{"formula": "TlBiSe2 (thallium bismuth selenide)", "sg": "P63/mmc", "xc": "r2SCAN+rVV10", "net magnetic moment [μB/formula unit]": 0.00}
{"formula": "USSe", "sg": "Pnma", "xc": "mBEEF", "magnetic moment [μB per formula unit]": 2.00}
{"formula": "Hf2GaGe", "sg": "Pmma", "xc": "r2SCAN", "magnetic moment [μB/formula unit]": 0.00}
{"formula": "VTiS3Se", "sg": "Pm", "xc": "PBEsol+SOC", "remark": "another spin order may be lower", "total magnetization per formula unit [μB]": 0.94}
{"formula": "V2ZrHfS8", "sg": "P1", "xc": "PBEsol+U", "remark": "another spin order may be lower", "magnetic moment [μB/formula unit]": 2.15}
{"formula": "AlCr2ScO6", "sg": "R3", "xc": "LDA+U", "magnetic moment [μB per formula unit]": 6.0}
{"formula": "CdPd2LuSb2", "sg": "P-4m2", "xc": "r2SCAN", "magnetic moment per formula unit [μB]": 0.00}
{"formula": "Ni4K3RbO8", "sg": "Cmm2", "xc": "r2SCAN", "M_tot [μB per formula unit]": 0.00}
{"formula": "Tl6MgNa2", "sg": "P63/mcm", "xc": "r2SCAN", "total magnetic moment per formula unit [μB]": 0.00}
{"formula": "SnMgSb2", "sg": "P-4m2", "xc": "r2SCAN+rVV10", "magnetic moment per formula unit [μB]": 0.00}
{"formula": "Cu3Sr2O4I2", "sg": "I4/mmm", "xc": "PBE", "remark": "doubtful", "total magnetic moment [μB per formula unit]": 0.00}
{"formula": "GaTi3O", "sg": "Cmcm", "xc": "r2SCAN", "net magnetic moment [μB per formula unit]": 0.00}
{"formula": "Ga3La3Sb2O12", "sg": "Ia-3d", "xc": "r2SCAN", "magnetic moment [μB/formula unit]": 0.00}
{"formula": "Cr3NbC4", "sg": "Pm-3m", "xc": "LDA", "remark": "another spin order may be lower", "total magnetic moment [μB per formula unit]": 0.85}
{"formula": "Sr2AmTiO6", "sg": "P4/mmm", "xc": "r2SCAN", "magnetic moment [μB/formula unit]": 0.00}
{"formula": "Sr3Cu2Fe2O5S2", "sg": "I4/mmm", "xc": "r2SCAN", "magnetic moment [μB per formula unit]": 0.00}